crystal & symmetry & system & method & result \\
\hline
Ta$_8$Co & I4/mmm & -1% biaxial strain in the (001) plane & r2SCAN meta-GGA & density of states within about 0.2 eV of the Fermi level 0.812 states/eV per atom; energy relative to the unstrained cell 3.057 meV/atom; mean in-plane stress, positive in tension -3.023 GPa \\
KPr(SO$_4$)$_2$ & P$\bar{1}$ & at 300 K & r2SCAN meta-GGA & cubic forces at classical thermal displacements percent of harmonic 13; four phonon percent of heat carrying phonons scattering 17; tunnelling percent of conductivity 28 \\